First-principles data

Calculations on InZrF5 (C2/c) with DFT (r2SCAN) (remark: has imaginary modes; without LO-TO splitting) yield a highest-frequency Γ mode without LO–TO splitting of 609 cm⁻¹.

With r²SCAN+rVV10, we obtain for NbSe2 (P63/mmc) (layer: kind 1 of 2) a centre-to-centre layer separation in the crystal of 6.30 angstrom and a shortest interatomic distance between layers of 3.60 angstrom.

Calculations on chalcopyrite BeSnAs2 (I-42d) with DFT (r2SCAN) (remark: signs depend on the cell's orientation) yield a piezoelectric charge constant (d14) of -1.3 pC/N and a piezoelectric charge constant (d36) of -1.2 pC/N.

Calculations on V2CrFe (P4/mmm) with r²SCAN with spin–orbit coupling yield an orbital contribution to the V magnetic moment with spins oriented along the c axis of -0.021 Bohr magnetons and a μ_orb of V (spins ∥ a) of -0.022 Bohr magnetons.

With r²SCAN+rVV10, we obtain for Ba2Sb4SiS10 (P42/mbc) an average volume of barium atoms by Bader partitioning of 26.3 Å³, an average volume of antimony atoms by Bader partitioning of 22.3 Å³, an average volume of silicon atoms by Bader partitioning of 5.5 Å³ and an average volume of sulfur atoms by Bader partitioning of 28.8 Å³.

Calculations on C2H6Cl4STe (P21/c) with r²SCAN+rVV10 yield an electron DOS mass m_de of 1.5 m₀, a 300 K effective density of conduction-band states N_C of 4.7e+19 cm^-3, a ΔE to next CB of 0.06 eV, a hole effective mass m_p* of 5.7 m₀, a DOS effective mass m*_DOS (holes) of 7.0 m₀ and a VB effective density of states at 300 K of 4.7e+20 cm^-3.

With DFT (r2SCAN), we obtain for TaHfC (P-1) an atomic volume of 15 Å3/atom.

With r²SCAN with spin–orbit coupling, we obtain for C14H14Mn2N2O16P2 (P-1) a MAE per unit volume of 0.031 MJ/m³ and a magnetic anisotropy ΔE of 0.047 meV per magnetic atom.